Simulation summary

## Sc2MgSi2 [#127]
MACE-MPA-0 (machine-learned potential) results
lowest optical phonon frequency at Γ (imaginary shown as negative): 135.1 1/cm

## RbKSb2F8 [#5]
DFT-PBEsol results
lowest optical phonon frequency at Γ (imaginary shown as negative): 31.65 1/cm
orientationally averaged electronic relative permittivity εr,∞: 2.433
directionally averaged long-wavelength refractive index: 1.560

## Al2B2AsP3 [#6]
SevenNet-l3i5 (machine-learned potential) results
lowest optical phonon frequency at Γ (imaginary shown as negative): 116.1 1/cm

## BeCdSn2As4 [#82]
PET-OMAD-S (machine-learned potential) results
lowest optical phonon frequency at Γ (imaginary shown as negative): 55.82 1/cm

## CV2 [P-3m1], -1.2% uniaxial strain along [11-20]
DFT-r2SCAN results
lowest optical phonon frequency at Γ (imaginary shown as negative): 215.1 1/cm

## BaWF6 [#225], [001] axis strained uniaxially by +2%
DFT-r2SCAN results
lowest optical phonon frequency at Γ (imaginary shown as negative): 22.68 1/cm

## AuScS2 [#166]
PET-OMAD-S (machine-learned potential) results
lowest optical phonon frequency at Γ (imaginary shown as negative): 74.53 1/cm

## Ti3S3Se2Te [R3], +3.6% uniaxial strain along [0001]
rVV10 results
lowest optical phonon frequency at Γ (imaginary shown as negative): 92.36 1/cm

## Ga2Al2BSb5 [#160]
PET-OMAD-S (machine-learned potential) results
lowest optical phonon frequency at Γ (imaginary shown as negative): 32.53 1/cm

## MgZn3Se4 [#215]
r²SCAN+D4 results
lowest optical phonon frequency at Γ (imaginary shown as negative): 69.99 1/cm
orientationally averaged electronic relative permittivity εr,∞: 5.780
directionally averaged long-wavelength refractive index: 2.404
birefringence (ne − no): 0.000

## CdZn4Se4Te [#160], -0.8% (11-20) biaxial strain
SevenNet-l3i5 (machine-learned potential) results
lowest optical phonon frequency at Γ (imaginary shown as negative): 23.20 1/cm

## MnAuF6 [#148]
CHGNet 0.3.0 (machine-learned potential) results
lowest optical phonon frequency at Γ (imaginary shown as negative): 78.16 1/cm

## Pt2Zn4AlSi [P-6m2]
SevenNet-l3i5 (machine-learned potential) results
lowest optical phonon frequency at Γ (imaginary shown as negative): 40.13 1/cm

## TiSi2-type TiGe2, +2% (100) biaxial strain
DFT-PBEsol results
lowest optical phonon frequency at Γ (imaginary shown as negative): 94.38 1/cm

## Pd2Ag2Zn [#139]
DFT-HSE06 results
lowest optical phonon frequency at Γ (imaginary shown as negative): 82.89 1/cm

## K2CaH3F [#71], -0.5% (001) biaxial strain
DFT-r2SCAN results
lowest optical phonon frequency at Γ (imaginary shown as negative): 72.28 1/cm